Calculations on Hf₂TaC₂ in C2/c, no. 15 with r²SCAN, harmonic yield a high-to-low edge ratio of the lowest-lying vibrational band gap at the r2SCAN level (1 if no gap opens) of 2.52, an E_ZPE (r2SCAN) of 60.3 meV/atom and a phonon entropy at 298 K calculated with r2SCAN of 118.5 J/(mol K).
Calculations on Sc3Mg in Immm with r2SCAN yield a convex hull distance ΔE_hull of 43 meV/atom, an atomisation energy per atom of 3.43 eV atom⁻¹, a density of states at the Fermi level of 0.94 per eV per atom, an unenhanced Sommerfeld coefficient γ of 8.88 mJ/(mol K²) and a calculated density of 2.75 g/cm3.
With r²SCAN+rVV10, we obtain for SnO₂-Al₂O₃-MgO glass (14.9 mol% Al₂O₃ and 10.3 mol% MgO, balance SnO₂) (remark: a learned potential made the glass) a vibrational entropy S_vib at 300 K of 2.12 k_B per atom and a zero-point energy of 74.3 meV/atom.
With r2SCAN, we obtain for CaNi₂Sn₃ in C2/m, no. 12 a convex hull distance ΔE_hull of 105 meV/atom, an atomisation energy per atom of 3.82 eV atom⁻¹, a density of states at the Fermi level of 0.41 per eV per atom, an unenhanced Sommerfeld coefficient γ of 5.76 mJ/(mol K²), a calculated density of 6.97 g/cm3 and a DFT+SOC formation energy of -0.290 eV atom⁻¹.
Calculations on Ni₄GaSn in Pmc2₁, no. 26 with r2SCAN yield a convex hull distance ΔE_hull of 61 meV/atom, an atomisation energy per atom of 4.32 eV atom⁻¹, a density of states at the Fermi level of 0.34 per eV per atom, an unenhanced Sommerfeld coefficient γ of 4.80 mJ/(mol K²), a calculated density of 9.37 g/cm3 and a DFT+SOC formation energy of -0.203 eV atom⁻¹.
With r2SCAN, we obtain for Ac₆BiO₁₂ in R3̄, no. 148 a convex hull distance ΔE_hull of 41 meV/atom, an atomisation energy per atom of 6.09 eV atom⁻¹, a density of states at the Fermi level of 0.56 per eV per atom, an unenhanced Sommerfeld coefficient γ of 25.3 mJ/(mol K²), a calculated density of 8.47 g/cm3 and a DFT+SOC formation energy of -3.044 eV atom⁻¹.
With r2SCAN, we obtain for Sr₂Pt₆BP in R3̄m, no. 166 a convex hull distance ΔE_hull of 59 meV/atom, an atomisation energy per atom of 5.52 eV atom⁻¹, a density of states at the Fermi level of 0.32 per eV per atom, an unenhanced Sommerfeld coefficient γ of 7.5 mJ/(mol K²), a calculated density of 12.88 g/cm3 and a DFT+SOC formation energy of -0.750 eV atom⁻¹.
Calculations on Zr₀.₃₇La₀.₃₆Hf₀.₂₇O₁.₁₁N₀.₄₇ glass with r²SCAN+rVV10 (remark: a learned potential made the glass) yield a vibrational entropy S_vib at 300 K of 2.69 k_B per atom and a zero-point energy of 60.8 meV/atom.
With r²SCAN+rVV10, we obtain for amorphous Si49Al17B17Mg17 oxide (remark: a learned potential made the glass) a vibrational entropy S_vib at 300 K of 1.72 k_B per atom and a zero-point energy of 102 meV/atom.
Calculations on MoAl in Fd-3m with PBEsol yield a frequency of the lowest Γ-point optical mode (negative values denote imaginary frequencies) of 191.0 cm-1, an average linear CTE at 300 K of 7.933 ppm/K, a thermodynamic Grüneisen parameter γth at 300 K of 1.850, a Cp(300 K) of 45.32 J/(mol K) and a standard entropy at 298.15 K of 50.40 J/(mol K).
Calculations on W₂Se₃S in P6̄m2, no. 187 with r²SCAN+rVV10 yield a vibrational entropy at 50 K of 13.8 J/(mol K), a vibrational entropy at 100 K of 49.2 J/(mol K), a vibrational entropy at 200 K of 118.8 J/(mol K), a vibrational entropy at 298 K of 170.4 J/(mol K), a vibrational entropy at 600 K of 270.0 J/(mol K) and a vibrational entropy at 1000 K of 345.0 J/(mol K).
Calculations on NiRh₄ZnGa₂ in P4/mmm, no. 123 with r2SCAN yield a convex hull distance ΔE_hull of 2 meV/atom, an atomisation energy per atom of 4.74 eV atom⁻¹, a density of states at the Fermi level of 0.36 per eV per atom, an unenhanced Sommerfeld coefficient γ of 6.72 mJ/(mol K²) and a calculated density of 10.65 g/cm3.
Calculations on TbB₆ in Pm3̄m, no. 221 with r2SCAN yield a convex hull distance ΔE_hull of 5 meV/atom, a density of states at the Fermi level of 0.11 per eV per atom, an unenhanced Sommerfeld coefficient γ of 1.82 mJ/(mol K²) and a calculated density of 5.44 g/cm3. When it is measured, the density is 5.37 g/cm³ (cubic, theoretical density from lattice).
Calculations on Y2PdAl in P4/mmm with r2SCAN yield a convex hull distance ΔE_hull of 75 meV/atom, an atomisation energy per atom of 4.61 eV atom⁻¹, a density of states at the Fermi level of 0.51 per eV per atom, an unenhanced Sommerfeld coefficient γ of 4.80 mJ/(mol K²) and a calculated density of 5.71 g/cm3.
With PET-OMAD-S (machine-learned potential), we obtain for PtRh in R-3m a standard entropy at 298.15 K of 69.42 J/(mol K).
Calculations on alpha′-AlH₃ with r2SCAN yield a Cv(50 K) of 2.4 J/(mol K), a Cv(100 K) of 10.4 J/(mol K), a Cv(200 K) of 25.2 J/(mol K), a Cv(298 K) of 38.8 J/(mol K), a Cv(600 K) of 66.8 J/(mol K) and a Cv(1000 K) of 83.6 J/(mol K). In the lab, AlH3 (hexagonal, R-3c) shows a heat capacity of 9.61 cal/(mol K) (298.15 K, calorimetry).
With r²SCAN+rVV10, we obtain for Y₈PtTe₄Se₃ in R3̄m, no. 166 a convex hull distance ΔE_hull of 18 meV/atom, an atomisation energy per atom of 5.43 eV atom⁻¹, a density of states at the Fermi level of 0.37 per eV per atom, an unenhanced Sommerfeld coefficient γ of 14.1 mJ/(mol K²), a calculated density of 6.42 g/cm3 and a DFT+SOC formation energy of -1.746 eV atom⁻¹.
With r2SCAN, we obtain for Zr₂FeRh in P4/mmm, no. 123 a convex hull distance ΔE_hull of 69 meV/atom, an atomisation energy per atom of 5.82 eV atom⁻¹, a density of states at the Fermi level of 0.62 per eV per atom, an unenhanced Sommerfeld coefficient γ of 5.84 mJ/(mol K²) and a calculated density of 8.28 g/cm3.
Calculations on calcite-type AlBO3 in R-3c with r²SCAN, harmonic yield a high-to-low edge ratio of the lowest-lying vibrational band gap at the r2SCAN level (1 if no gap opens) of 1.03, an E_ZPE (r2SCAN) of 114.5 meV/atom and a phonon entropy at 298 K calculated with r2SCAN of 45.5 J/(mol K).
With r²SCAN+rVV10, we obtain for Rb₂MnCrS₄ in Fddd, no. 70 a vibrational entropy at 50 K of 48.0 J/(mol K), a vibrational entropy at 100 K of 116.8 J/(mol K), a vibrational entropy at 200 K of 217.6 J/(mol K), a vibrational entropy at 298 K of 287.2 J/(mol K), a vibrational entropy at 600 K of 420.0 J/(mol K) and a vibrational entropy at 1000 K of 520.8 J/(mol K).
Calculations on the (110) surface of TaNb2Al in P4/mmm (9.5 Å film) with PBEsol+DMFT yield an electronic heat capacity coefficient of 8.208 mJ/(mol K²).
With PBEsol+DMFT, we obtain for Mo₂PtS₆ in P3̄m1, no. 164 an electronic heat capacity coefficient of 5.463 mJ/(mol K²).
With r2SCAN, we obtain for Pd₁₂Au₃Ga in P4/mmm, no. 123 a convex hull distance ΔE_hull of 9 meV/atom, an atomisation energy per atom of 4.06 eV atom⁻¹, a density of states at the Fermi level of 1.02 per eV per atom, an unenhanced Sommerfeld coefficient γ of 38.2 mJ/(mol K²), a calculated density of 13.13 g/cm3 and a DFT+SOC formation energy of -0.170 eV atom⁻¹.
Calculations on Sc₄CoPt₂ in R3̄m, no. 166 with r2SCAN yield a convex hull distance ΔE_hull of 27 meV/atom, an atomisation energy per atom of 5.51 eV atom⁻¹, a density of states at the Fermi level of 0.43 per eV per atom, an unenhanced Sommerfeld coefficient γ of 7.07 mJ/(mol K²), a calculated density of 7.87 g/cm3 and a DFT+SOC formation energy of -0.911 eV atom⁻¹.
Calculations on Ti₅VPd₄ in P4/mmm, no. 123 with r2SCAN yield a convex hull distance ΔE_hull of 39 meV/atom, an atomisation energy per atom of 4.88 eV atom⁻¹, a density of states at the Fermi level of 0.87 per eV per atom, an unenhanced Sommerfeld coefficient γ of 20.4 mJ/(mol K²) and a calculated density of 7.71 g/cm3.
With r²SCAN+DMFT at 600 K with a fixed double counting, we obtain for Zr₂NiGe₂ in C2/m, no. 12 a spectral weight on magnetic ions normalised to the total at the poorer edge of the DMFT energy gap, assigned 0 if there is no gap or a broad band sets it of 0.00 % and an electronic heat capacity coefficient by DMFT of 8.0 mJ/(mol K²).
With r2SCAN, we obtain for ZrOSe in P4/nmm, no. 129 a standard entropy at 298.15 K of 72.27 J/(mol K).
With PBEsol+DMFT, we obtain for HfZrRuCo in F4̄3m, no. 216 an electronic heat capacity coefficient of 17.156 mJ/(mol K²).
Calculations on MgHfAg2 in Fm-3m with PET-OMAD-S (machine-learned potential) yield a frequency of the lowest Γ-point optical mode (negative values denote imaginary frequencies) of 97.14 cm-1, an average linear CTE at 300 K of 13.78 ppm/K, a thermodynamic Grüneisen parameter γth at 300 K of 1.889, a Cp(300 K) of 98.00 J/(mol K) and a standard entropy at 298.15 K of 160.96 J/(mol K).
Calculations on Ba2CuZnO2Se2 in P3m1 with r2SCAN yield a Cv(50 K) of 72.8 J/(mol K), a Cv(100 K) of 128.8 J/(mol K), a Cv(200 K) of 169.6 J/(mol K), a Cv(298 K) of 184.0 J/(mol K), a Cv(600 K) of 195.2 J/(mol K) and a Cv(1000 K) of 197.6 J/(mol K).
With r2SCAN, we obtain for Ca₃Mg₂In in Cmmm, no. 65 a convex hull distance ΔE_hull of 37 meV/atom, an atomisation energy per atom of 2.28 eV atom⁻¹, a density of states at the Fermi level of 0.60 per eV per atom, an unenhanced Sommerfeld coefficient γ of 8.46 mJ/(mol K²) and a calculated density of 2.62 g/cm3.
Calculations on MnGa2SbO8 in Cmmm with PBEsol+DMFT yield an electronic heat capacity coefficient of 26.65 mJ/(mol K²).